Calculated properties

crystal; space group; case; method; remark; result; experiment
InTaTi₂; #123; -; DFT-PBEsol; -; "lowest Γ-point phonon frequency excluding acoustic modes (imaginary reported as negative) 121.0 cm⁻¹; phonon contribution to the basal-plane electrical resistivity at 300 K 26.84 μΩ cm; c-axis ρe-ph at 300 K 62.72 μΩ cm; electron-phonon coupling strength λ 0.544; electron MFP at 300 K 3.284 nm"; -
Ti3W3Al2C4; P-3m1; -; PET-MAD-S 1.6 (machine-learned potential); -; lowest Γ-point phonon frequency excluding acoustic modes (imaginary reported as negative) 65.75 cm⁻¹; -
Ca₃O₅Si; #215; -; BEEF-vdW; -; lowest Γ-point phonon frequency excluding acoustic modes (imaginary reported as negative) 146.2 cm⁻¹; -
ordered In₀.₅Al₀.₅P; #115; -; GFN1-xTB (tight binding); -; lowest Γ-point phonon frequency excluding acoustic modes (imaginary reported as negative) 53.98 cm⁻¹; -
ordered Sn₀.₄Ge₀.₆; #74; -; DFT-PBEsol; "metallic, and in good metals electrons carry most of the heat; the lattice part leaves out scattering by electrons, so may be too high"; "lowest Γ-point phonon frequency excluding acoustic modes (imaginary reported as negative) 37.36 cm⁻¹; mean κ_lat (T = 300 K) 14.98 W/m-K; directionally averaged lattice thermal conductivity at 300 K without isotope scattering 15.85 W/m-K"; -
HfIr₆Sc₄Ti; #12; +1% isotropic strain within the (100) plane; DFT-PBEsol; -; lowest Γ-point phonon frequency excluding acoustic modes (imaginary reported as negative) 58.12 cm⁻¹; -
BaBi₂Te₄; #166; -; r2SCAN+rVV10; -; lowest Γ-point phonon frequency excluding acoustic modes (imaginary reported as negative) 25.25 cm⁻¹; -
Na₂NbO₄Tl; #121; -2% isotropic strain within the (001) plane; GAM; -; "lowest Γ-point phonon frequency excluding acoustic modes (imaginary reported as negative) 54.22 cm⁻¹; one-third of the trace of the high-frequency dielectric tensor 3.526; long-wavelength refractive index n∞ averaged over polarisation directions 1.878; signed birefringence (nε − nω) -0.112"; -
Al₆Co₃Ni; #38; -; PET-OMat-S (machine-learned potential); -; lowest Γ-point phonon frequency excluding acoustic modes (imaginary reported as negative) 113.8 cm⁻¹; -
CGe₃Si₈; #156; -; PET-OMAD-S (machine-learned potential); -; lowest Γ-point phonon frequency excluding acoustic modes (imaginary reported as negative) 51.96 cm⁻¹; -
ordered In₀.₈Al₀.₂N; #44; uniaxial strain ε = +1.2% along [010]; DFT (r2SCAN); -; lowest Γ-point phonon frequency excluding acoustic modes (imaginary reported as negative) 82.48 cm⁻¹; -
zincblende Si₀.₅Ge₀.₅; -; uniaxial strain ε = +3.6% along [001]; DFT (r2SCAN); -; lowest Γ-point phonon frequency excluding acoustic modes (imaginary reported as negative) 405.7 cm⁻¹; -
monoclinic Mo₂O₈Zr; #15; uniaxial strain ε = -1.6% along [010]; DFT-PBEsol; -; "lowest Γ-point phonon frequency excluding acoustic modes (imaginary reported as negative) 60.14 cm⁻¹; one-third of the trace of the high-frequency dielectric tensor 5.024; long-wavelength refractive index n∞ averaged over polarisation directions 2.241"; -
InGaAl4P2As4; Cm; +1% biaxial strain in the (100) plane; DFT (r2SCAN); -; "lowest Γ-point phonon frequency excluding acoustic modes (imaginary reported as negative) 71.51 cm⁻¹; one-third of the trace of the high-frequency dielectric tensor 8.843; long-wavelength refractive index n∞ averaged over polarisation directions 2.974"; -
tetragonal scheelite BiO₄V; -; +3% isotropic strain within the (110) plane; DFT (r2SCAN); -; "lowest Γ-point phonon frequency excluding acoustic modes (imaginary reported as negative) -46.75 cm⁻¹; one-third of the trace of the high-frequency dielectric tensor 5.941; long-wavelength refractive index n∞ averaged over polarisation directions 2.438"; unstrained BiO4V (phase not stated): refractive index = 2.45 (at 670 nm, mean index)
CsBrF6; R-3m; -; DFT (r2SCAN); -; lowest Γ-point phonon frequency excluding acoustic modes (imaginary reported as negative) -34.63 cm⁻¹; -
Al₅AuMoNb; #25; -; hybrid DFT (HSE06); -; lowest Γ-point phonon frequency excluding acoustic modes (imaginary reported as negative) 91.95 cm⁻¹; -
TaAlIr3; Cmcm; -; DFT (r2SCAN); -; lowest Γ-point phonon frequency excluding acoustic modes (imaginary reported as negative) 57.67 cm⁻¹; -
Ca₂CuGe₂; #12; -; DFT (r2SCAN); -; lowest Γ-point phonon frequency excluding acoustic modes (imaginary reported as negative) 66.61 cm⁻¹; -
CoNiZr₂; #11; +0.5% isotropic strain within the (001) plane; DFT (r2SCAN); -; lowest Γ-point phonon frequency excluding acoustic modes (imaginary reported as negative) 91.21 cm⁻¹; -
Ac₂Te₆Tl₃Y; #12; +2% isotropic strain within the (010) plane; DFT-PBEsol; -; lowest Γ-point phonon frequency excluding acoustic modes (imaginary reported as negative) 23.86 cm⁻¹; -
NbCr2Si; Ama2; -; PET-OMat-S (machine-learned potential); -; lowest Γ-point phonon frequency excluding acoustic modes (imaginary reported as negative) 159.4 cm⁻¹; -
BaCa2MgO; P4/mmm; on the lattice of BaSr2MgO; DFT-PBEsol; -; lowest Γ-point phonon frequency excluding acoustic modes (imaginary reported as negative) -132.6 cm⁻¹; -
ordered In₀.₇₅Ga₀.₂₅Se; #160; uniaxial strain ε = -0.8% along [112̄0]; r2SCAN+D3(BJ); -; lowest Γ-point phonon frequency excluding acoustic modes (imaginary reported as negative) 16.86 cm⁻¹; -